{"formula": "Ba2MgPt4Ga3", "sg": "P-4m2", "xc": "r2SCAN", "cell volume V (Z = 1) [Å³]": 213.2}
{"formula": "Ba3Gd2Lu2O9", "sg": "R3", "xc": "r2SCAN", "unit cell volume (hexagonal axes, 48 atoms) [Å³]": 809.3, "volume per atom [Å³]": 16.86}